DFT results

crystal & space group & method & remark & result \\
\hline
MoCo7 & P-6m2 & DFT-LDA & another spin order may be lower & total spin moment 6.13 μB per formula unit \\
tetragonal magnesium rhenium silicide MgRe$_{4}$Si$_{2}$ & P4$_{2}$/mnm & GGA-PBEsol & - & magnetic moment per formula unit 0.00 μB \\
orthorhombic titanium hafnium tungsten nitride TiHfW$_{2}$N$_{4}$ & Pmm2 & HSE06 hybrid DFT & - & magnetic moment per formula unit 0.29 μB \\
orthorhombic scandium cobalt gallium carbide ScCo$_{2}$GaC & Cmcm & r2SCAN meta-GGA & - & total moment μ$_{tot}$ 0.00 μB per formula unit \\
triclinic magnesium cobalt oxide MgCoO$_{3}$ & P-1 & r2SCAN+U & - & total spin moment 0.00 μB per formula unit \\
orthorhombic gallium aluminum nitride Ga$_{2}$AlN$_{3}$ & Pmn2$_{1}$ & HSE06 hybrid DFT & - & magnetic moment 0.00 μB per formula unit \\
monoclinic Mn$_{2}$GeMoO$_{7}$ & Cm & r2SCANh & another spin order may be lower & net magnetic moment 10.00 μB/formula unit \\
tetragonal Ta-Mn-Fe compound TaMn$_{2}$Fe$_{6}$ & I4$_{1}$/amd & r2SCAN meta-GGA & - & net moment 19.46 μB/formula unit \\
orthorhombic indium aluminum nitride InAlN$_{2}$ & Pmc2$_{1}$ & r2SCAN meta-GGA & - & total spin moment per formula unit 0.00 μB \\
Na3Co2AlO6 & C2/m & r2SCAN meta-GGA & - & magnetic moment 0.00 μB per formula unit \\
cubic iron iridium oxide Fe$_{3}$IrO$_{6}$ & Ia-3 & HSE06 hybrid DFT & - & total spin moment 0.00 μB per formula unit \\
orthorhombic copper beryllium bromide CuBeBr$_{3}$ & P222$_{1}$ & r2SCAN+rVV10 & - & magnetic moment 0.00 μB/formula unit \\